First-principles data

[r2SCAN+rVV10] cubic TiCoSb(100) covered by tetragonal BaMoO4(001): work of separation W_sep = 1.53 J/m², shortest interatomic distance across the interface = 2.06 Å, interface dipole barrier = -0.53 eV
[r2SCAN+rVV10] tetragonal KN3(112) covered by hexagonal MoS2(0001): work of separation W_sep = 0.28 J/m², shortest interatomic distance across the interface = 3.07 Å, interface dipole barrier = 0.27 eV
[r2SCAN+rVV10] P-6m2 WC(10-10) on Pm-3m ScPd3(100): work of separation W_sep = 4.45 J/m², shortest interatomic distance across the interface = 2.19 Å, contact potential difference = 1.45 eV
[r2SCAN+rVV10] Pa-3 MgTe2(100) on Pca21 ZrO2(100): work of separation W_sep = 0.766 J/m², shortest interatomic distance across the interface = 2.04 Å, interface dipole barrier = 0.437 eV
[r2SCAN+rVV10] rhombohedral CdCl2(0001) covered by cubic HfRu(111) (remark: this method failed a lab check: work of separation): work of separation W_sep = 1.13 J/m²
[r2SCAN+rVV10] rhombohedral Al2O3(01-12) covered by cubic Lu2Ti2O7(100): work of separation W_sep = 1.69 J/m², shortest interatomic distance across the interface = 1.80 Å, interface dipole barrier = 0.373 eV
[r2SCAN+rVV10] Pnnm PtGe2(110) on Fm-3m SrF2(110) (remark: this method failed a lab check: work of separation): work of separation W_sep = 0.37 J/m²
[r2SCAN+rVV10] TiSi2(010) [Fddd] covered by hexagonal Dy(0001), lattice match 2: work of separation W_sep = 2.93 J/m², shortest interatomic distance across the interface = 2.73 Å, contact potential difference = -1.05 eV
[r2SCAN+rVV10] β-ThCl4(101) covered by tetragonal InGaAs2(100) [zincblende (110)]: work of separation W_sep = 0.36 J/m², shortest interatomic distance across the interface = 2.79 Å, interface dipole barrier = -0.65 eV
[r2SCAN+rVV10] R-3m RbSmS2(0001) on Cmc21 ZrGeTe4(010): work of separation W_sep = 0.22 J/m², shortest interatomic distance across the interface = 3.63 Å, interface dipole barrier = -2.12 eV
[r2SCAN+rVV10] sillenite Bi12SiO20(100) covered by HfO2(001) [Pbca]: work of separation W_sep = 1.65 J/m², shortest interatomic distance across the interface = 2.00 Å
[r2SCAN+rVV10] C2/m TaAs2(20-1) on Pm-3m HoTl(100): work of separation W_sep = 3.41 J/m², shortest interatomic distance across the interface = 2.68 Å, contact potential difference = 1.86 eV